{"compound": "MnSrBaO4", "space_group": "I4mm, #107", "method": "r²SCAN+U", "isochoric heat capacity (50 K) [J/(mol K)]": 23.1, "isochoric heat capacity (100 K) [J/(mol K)]": 65.8, "isochoric heat capacity (200 K) [J/(mol K)]": 120.4, "isochoric heat capacity (298 K) [J/(mol K)]": 144.9, "isochoric heat capacity (600 K) [J/(mol K)]": 165.9, "isochoric heat capacity (1000 K) [J/(mol K)]": 171.5}
{"compound": "MnY6Si2S14", "space_group": "P3, #143", "method": "r2SCAN", "isochoric heat capacity (50 K) [J/(mol K)]": 110, "isochoric heat capacity (100 K) [J/(mol K)]": 288, "isochoric heat capacity (200 K) [J/(mol K)]": 453, "isochoric heat capacity (298 K) [J/(mol K)]": 511, "isochoric heat capacity (600 K) [J/(mol K)]": 557, "isochoric heat capacity (1000 K) [J/(mol K)]": 568}
{"compound": "CuInSiSe4", "space_group": "I-4", "method": "r²SCAN+rVV10", "isochoric heat capacity (50 K) [J/(mol K)]": 61.6, "isochoric heat capacity (100 K) [J/(mol K)]": 111.3, "isochoric heat capacity (200 K) [J/(mol K)]": 149.1, "isochoric heat capacity (298 K) [J/(mol K)]": 161.7, "isochoric heat capacity (600 K) [J/(mol K)]": 170.8, "isochoric heat capacity (1000 K) [J/(mol K)]": 173.6}
{"compound": "CrAlS3", "space_group": "Pnma, #62", "method": "r2SCAN", "isochoric heat capacity (50 K) [J/(mol K)]": 15.0, "isochoric heat capacity (100 K) [J/(mol K)]": 47.5, "isochoric heat capacity (200 K) [J/(mol K)]": 89.5, "isochoric heat capacity (298 K) [J/(mol K)]": 106.0, "isochoric heat capacity (600 K) [J/(mol K)]": 119.5, "isochoric heat capacity (1000 K) [J/(mol K)]": 123.0}
{"compound": "CuSr2Te2F2", "space_group": "P-4m2, #115", "method": "r2SCAN", "isochoric heat capacity (50 K) [J/(mol K)]": 63.0, "isochoric heat capacity (100 K) [J/(mol K)]": 118.3, "isochoric heat capacity (200 K) [J/(mol K)]": 155.4, "isochoric heat capacity (298 K) [J/(mol K)]": 165.2, "isochoric heat capacity (600 K) [J/(mol K)]": 172.2, "isochoric heat capacity (1000 K) [J/(mol K)]": 173.6}
{"compound": "Sn2Zn2SbP3", "space_group": "C2, #5", "method": "r²SCAN+rVV10", "isochoric heat capacity (50 K) [J/(mol K)]": 57.6, "isochoric heat capacity (100 K) [J/(mol K)]": 112.0, "isochoric heat capacity (200 K) [J/(mol K)]": 164.8, "isochoric heat capacity (298 K) [J/(mol K)]": 182.4, "isochoric heat capacity (600 K) [J/(mol K)]": 195.2, "isochoric heat capacity (1000 K) [J/(mol K)]": 197.6}
{"compound": "Ir3Y5", "space_group": "P4/ncc, #130", "method": "r2SCAN", "isochoric heat capacity (50 K) [J/(mol K)]": 93.6, "isochoric heat capacity (100 K) [J/(mol K)]": 157.6, "isochoric heat capacity (200 K) [J/(mol K)]": 187.2, "isochoric heat capacity (298 K) [J/(mol K)]": 193.6, "isochoric heat capacity (600 K) [J/(mol K)]": 198.4, "isochoric heat capacity (1000 K) [J/(mol K)]": 199.2}
{"compound": "TiAg2BaO4", "space_group": "I222, #23", "method": "r2SCAN", "isochoric heat capacity (50 K) [J/(mol K)]": 60.8, "isochoric heat capacity (100 K) [J/(mol K)]": 104.0, "isochoric heat capacity (200 K) [J/(mol K)]": 147.2, "isochoric heat capacity (298 K) [J/(mol K)]": 168.0, "isochoric heat capacity (600 K) [J/(mol K)]": 189.6, "isochoric heat capacity (1000 K) [J/(mol K)]": 196.0}
{"compound": "Fe2La3O10", "space_group": "C2/m, #12", "method": "r²SCAN+U", "isochoric heat capacity (50 K) [J/(mol K)]": 57, "isochoric heat capacity (100 K) [J/(mol K)]": 130, "isochoric heat capacity (200 K) [J/(mol K)]": 243, "isochoric heat capacity (298 K) [J/(mol K)]": 300, "isochoric heat capacity (600 K) [J/(mol K)]": 352, "isochoric heat capacity (1000 K) [J/(mol K)]": 366}
{"compound": "rubidium uranyl trinitrate (RbUO2(NO3)3)", "space_group": "R-3c, #167", "method": "r2SCAN", "isochoric heat capacity (50 K) [J/(mol K)]": 96, "isochoric heat capacity (100 K) [J/(mol K)]": 165, "isochoric heat capacity (200 K) [J/(mol K)]": 222, "isochoric heat capacity (298 K) [J/(mol K)]": 259, "isochoric heat capacity (600 K) [J/(mol K)]": 334, "isochoric heat capacity (1000 K) [J/(mol K)]": 370}
{"compound": "SnSO4", "space_group": "P-1", "method": "r²SCAN+rVV10", "isochoric heat capacity (50 K) [J/(mol K)]": 31.2, "isochoric heat capacity (100 K) [J/(mol K)]": 56.4, "isochoric heat capacity (200 K) [J/(mol K)]": 83.4, "isochoric heat capacity (298 K) [J/(mol K)]": 101.4, "isochoric heat capacity (600 K) [J/(mol K)]": 130.2, "isochoric heat capacity (1000 K) [J/(mol K)]": 141.6}
{"compound": "Zn2Sr2O2TeS", "space_group": "P3m1, #156", "method": "r2SCAN", "isochoric heat capacity (50 K) [J/(mol K)]": 57.6, "isochoric heat capacity (100 K) [J/(mol K)]": 114.4, "isochoric heat capacity (200 K) [J/(mol K)]": 162.4, "isochoric heat capacity (298 K) [J/(mol K)]": 180.0, "isochoric heat capacity (600 K) [J/(mol K)]": 194.4, "isochoric heat capacity (1000 K) [J/(mol K)]": 197.6}